Calculated properties

## Ba2Mg16Al (space group R3m)
DFT-r2SCAN results
plasma frequency: 2.9 eV
rms Fermi velocity √⟨v_F²⟩: 0.44 ×10⁶ m/s
electron–phonon coupling-weighted log-average phonon energy ħω_log: 16 meV
root-mean-square phonon energy ħω_2 weighted by electron–phonon coupling: 20 meV
Eliashberg function moment 2∫ω α²F(ω) dω: 110 meV²
median phonon energy weighted by α²F(ω)/ω: 17 meV

## SrNi2P2 (space group I4/mmm)
DFT-r2SCAN results
plasma frequency: 4.9 eV
rms Fermi velocity √⟨v_F²⟩: 0.52 ×10⁶ m/s
N_↑(E_F) + N_↓(E_F): 0.58 per eV per atom
λ_e-ph: 0.60
λ_tr: 0.67
energy below which phonons contribute 50% of the transport coupling constant λ_tr: 14 meV

## Nb2AuSn (space group I4/mmm)
DFT-r2SCAN results
ħω_p,a: 5.2 eV
c-axis plasma frequency: 3.4 eV

## Ta2V3Si (space group P63/mmc)
PBEsol + spin-orbit coupling results
plasma frequency: 3.4 eV
rms Fermi velocity √⟨v_F²⟩: 0.27 ×10⁶ m/s
N_↑(E_F) + N_↓(E_F): 0.88 per eV per atom
λ_e-ph: 0.77
λ_tr: 0.74
energy below which phonons contribute 50% of the transport coupling constant λ_tr: 23 meV

## hexagonal Pd2Ge (space group P-62m)
DFT-r2SCAN results
ħω_p,a: 4.5 eV
c-axis plasma frequency: 5.5 eV

## Y5Al3C4 (space group P4/mbm)
DFT-r2SCAN results
plasma frequency: 2.3 eV
rms Fermi velocity √⟨v_F²⟩: 0.31 ×10⁶ m/s
electron–phonon coupling-weighted log-average phonon energy ħω_log: 27 meV
root-mean-square phonon energy ħω_2 weighted by electron–phonon coupling: 35 meV
Eliashberg function moment 2∫ω α²F(ω) dω: 550 meV²
median phonon energy weighted by α²F(ω)/ω: 26 meV

## A15 W3Si (space group Pm-3n)
DFT-r2SCAN results
plasma frequency: 6.0 eV
rms Fermi velocity √⟨v_F²⟩: 0.74 ×10⁶ m/s
N_↑(E_F) + N_↓(E_F): 0.38 per eV per atom
λ_e-ph: 0.46
λ_tr: 0.45
energy below which phonons contribute 50% of the transport coupling constant λ_tr: 17 meV

## Zr2CS MAX phase (space group P63/mmc)
DFT-r2SCAN results
plasma frequency: 3.3 eV
rms Fermi velocity √⟨v_F²⟩: 0.62 ×10⁶ m/s
electron–phonon coupling-weighted log-average phonon energy ħω_log: 30 meV
root-mean-square phonon energy ħω_2 weighted by electron–phonon coupling: 39 meV
Eliashberg function moment 2∫ω α²F(ω) dω: 240 meV²
median phonon energy weighted by α²F(ω)/ω: 28 meV

## Ni2AuSn4 (space group R-3m)
PBEsol + spin-orbit coupling results
ħω_p,a: 6.3 eV
c-axis plasma frequency: 4.2 eV

## Sc3MgZn4 (space group I4/mmm)
DFT-r2SCAN results
plasma frequency: 3.5 eV
rms Fermi velocity √⟨v_F²⟩: 0.46 ×10⁶ m/s
electron–phonon coupling-weighted log-average phonon energy ħω_log: 15 meV
root-mean-square phonon energy ħω_2 weighted by electron–phonon coupling: 19 meV
Eliashberg function moment 2∫ω α²F(ω) dω: 100 meV²
median phonon energy weighted by α²F(ω)/ω: 14 meV

## MgPdPt4Sb (space group P4/mmm)
PBEsol + spin-orbit coupling results
plasma frequency: 4.2 eV
rms Fermi velocity √⟨v_F²⟩: 0.54 ×10⁶ m/s
electron–phonon coupling-weighted log-average phonon energy ħω_log: 11 meV
root-mean-square phonon energy ħω_2 weighted by electron–phonon coupling: 14 meV
Eliashberg function moment 2∫ω α²F(ω) dω: 39 meV²
median phonon energy weighted by α²F(ω)/ω: 12 meV

## ErNiIn (space group P-62m)
DFT-r2SCAN results
ħω_p,a: 3.0 eV
c-axis plasma frequency: 5.1 eV

## CaAu2Si2 (space group I4/mmm)
PBEsol + spin-orbit coupling results
ħω_p,a: 5.3 eV
c-axis plasma frequency: 5.8 eV

## GdMnSi (space group P4/nmm)
DFT-PBEsol results
plasma frequency of the majority-spin carriers: 1.6 eV
Fermi-level DOS of majority-spin electrons: 0.36 per eV per atom
λ (majority spin): 0.41
electron–phonon transport coupling constant λ_tr for majority-spin carriers: 0.43
minority-spin plasma energy: 1.6 eV
minority-spin density of states at the Fermi level: 0.42 per eV per atom

## ScNi3Ga2 (space group P63/mmc)
DFT-r2SCAN results
plasma frequency: 4.5 eV
rms Fermi velocity √⟨v_F²⟩: 0.46 ×10⁶ m/s
electron–phonon coupling-weighted log-average phonon energy ħω_log: 18 meV
root-mean-square phonon energy ħω_2 weighted by electron–phonon coupling: 21 meV
Eliashberg function moment 2∫ω α²F(ω) dω: 93 meV²
median phonon energy weighted by α²F(ω)/ω: 19 meV

## HfNiAu (space group I4mm)
DFT-r2SCAN results
ħω_p,a: 4.7 eV
c-axis plasma frequency: 3.7 eV

## ThSi2-type BaGe2
DFT-r2SCAN results
ħω_p,a: 2.9 eV
c-axis plasma frequency: 2.2 eV

## NbTe3 (space group Cmcm)
PBEsol + spin-orbit coupling results
plasma frequency: 2.9 eV
rms Fermi velocity √⟨v_F²⟩: 0.42 ×10⁶ m/s
N_↑(E_F) + N_↓(E_F): 0.47 per eV per atom
λ_e-ph: 0.44
λ_tr: 0.41
energy below which phonons contribute 50% of the transport coupling constant λ_tr: 12 meV

## HoPtSi (space group Pnma)
DFT-r2SCAN results
plasma frequency: 4.2 eV
rms Fermi velocity √⟨v_F²⟩: 0.56 ×10⁶ m/s
N_↑(E_F) + N_↓(E_F): 0.39 per eV per atom
λ_e-ph: 0.50
λ_tr: 0.51
energy below which phonons contribute 50% of the transport coupling constant λ_tr: 12 meV

## AlTi4N3 (space group P63/mmc)
DFT-r2SCAN results
plasma frequency: 1.7 eV
rms Fermi velocity √⟨v_F²⟩: 0.30 ×10⁶ m/s
N_↑(E_F) + N_↓(E_F): 0.13 per eV per atom
λ_e-ph: 0.12
λ_tr: 0.14
energy below which phonons contribute 50% of the transport coupling constant λ_tr: 34 meV

## Ca2LaRh (space group Cmcm)
DFT-r2SCAN results
plasma frequency: 1.7 eV
rms Fermi velocity √⟨v_F²⟩: 0.30 ×10⁶ m/s
N_↑(E_F) + N_↓(E_F): 0.39 per eV per atom
λ_e-ph: 0.14
λ_tr: 0.14
energy below which phonons contribute 50% of the transport coupling constant λ_tr: 8.5 meV

## Ba2PtIrN2 (space group Pmmm)
PBEsol + spin-orbit coupling results
plasma frequency: 4.4 eV
rms Fermi velocity √⟨v_F²⟩: 0.71 ×10⁶ m/s
electron–phonon coupling-weighted log-average phonon energy ħω_log: 20 meV
root-mean-square phonon energy ħω_2 weighted by electron–phonon coupling: 48 meV
Eliashberg function moment 2∫ω α²F(ω) dω: 270 meV²
median phonon energy weighted by α²F(ω)/ω: 14 meV

## Sc3AgGa5 (space group P-62m)
DFT-r2SCAN results
plasma frequency: 3.1 eV
rms Fermi velocity √⟨v_F²⟩: 0.34 ×10⁶ m/s
electron–phonon coupling-weighted log-average phonon energy ħω_log: 14 meV
root-mean-square phonon energy ħω_2 weighted by electron–phonon coupling: 18 meV
Eliashberg function moment 2∫ω α²F(ω) dω: 260 meV²
median phonon energy weighted by α²F(ω)/ω: 14 meV

## Ta5Al3C (space group P63/mcm)
DFT-r2SCAN results
plasma frequency: 2.9 eV
rms Fermi velocity √⟨v_F²⟩: 0.41 ×10⁶ m/s
N_↑(E_F) + N_↓(E_F): 0.30 per eV per atom
λ_e-ph: 0.37
λ_tr: 0.35
energy below which phonons contribute 50% of the transport coupling constant λ_tr: 14 meV

## BaPtSi3 (space group I4mm)
PBEsol + spin-orbit coupling results
plasma frequency: 4.3 eV
rms Fermi velocity √⟨v_F²⟩: 0.63 ×10⁶ m/s
electron–phonon coupling-weighted log-average phonon energy ħω_log: 22 meV
root-mean-square phonon energy ħω_2 weighted by electron–phonon coupling: 27 meV
Eliashberg function moment 2∫ω α²F(ω) dω: 330 meV²
median phonon energy weighted by α²F(ω)/ω: 25 meV

## Ca2Pt3Zn (space group R-3m)
DFT-r2SCAN results
plasma frequency: 4.0 eV
rms Fermi velocity √⟨v_F²⟩: 0.61 ×10⁶ m/s
N_↑(E_F) + N_↓(E_F): 0.29 per eV per atom
λ_e-ph: 0.20
λ_tr: 0.20
energy below which phonons contribute 50% of the transport coupling constant λ_tr: 12 meV

## Pt2RhSn (space group P4/mmm)
PBEsol + spin-orbit coupling results
plasma frequency: 3.4 eV
rms Fermi velocity √⟨v_F²⟩: 0.30 ×10⁶ m/s
N_↑(E_F) + N_↓(E_F): 0.74 per eV per atom
λ_e-ph: 0.38
λ_tr: 0.41
energy below which phonons contribute 50% of the transport coupling constant λ_tr: 12 meV

## TaMo3 (space group Immm)
PBEsol + spin-orbit coupling results
ħω_p,a: 7.4 eV
b-axis plasma energy: 7.5 eV
c-axis plasma frequency: 6.5 eV

## La2Ru5Ga9 (space group I4/mmm)
DFT-r2SCAN results
plasma frequency: 2.3 eV
rms Fermi velocity √⟨v_F²⟩: 0.36 ×10⁶ m/s
electron–phonon coupling-weighted log-average phonon energy ħω_log: 15 meV
root-mean-square phonon energy ħω_2 weighted by electron–phonon coupling: 18 meV
Eliashberg function moment 2∫ω α²F(ω) dω: 76 meV²
median phonon energy weighted by α²F(ω)/ω: 17 meV

## TmNiGe3 (space group Cmmm)
DFT-r2SCAN results
plasma frequency: 4.3 eV
rms Fermi velocity √⟨v_F²⟩: 0.72 ×10⁶ m/s
N_↑(E_F) + N_↓(E_F): 0.24 per eV per atom
λ_e-ph: 0.51
λ_tr: 0.49
energy below which phonons contribute 50% of the transport coupling constant λ_tr: 12 meV

## CaRuAsF (space group P4/nmm)
DFT-r2SCAN results
plasma frequency: 2.7 eV
rms Fermi velocity √⟨v_F²⟩: 0.44 ×10⁶ m/s
electron–phonon coupling-weighted log-average phonon energy ħω_log: 16 meV
root-mean-square phonon energy ħω_2 weighted by electron–phonon coupling: 21 meV
Eliashberg function moment 2∫ω α²F(ω) dω: 84 meV²
median phonon energy weighted by α²F(ω)/ω: 18 meV

## La8As4PS3 (space group R-3m)
DFT-r2SCAN results
plasma frequency: 3.8 eV
rms Fermi velocity √⟨v_F²⟩: 0.69 ×10⁶ m/s
electron–phonon coupling-weighted log-average phonon energy ħω_log: 17 meV
root-mean-square phonon energy ħω_2 weighted by electron–phonon coupling: 19 meV
Eliashberg function moment 2∫ω α²F(ω) dω: 84 meV²
median phonon energy weighted by α²F(ω)/ω: 16 meV